Simulation summary

crystal	symmetry	theory	calculated density [g/cm³]	energy above the lowest-energy combination of other phases [meV atom⁻¹]	DOS at the Fermi level [per eV per atom]
SrAg2Ge2 (strontium silver germanide)	I4/mmm	r²SCAN	6.92	-17	0.29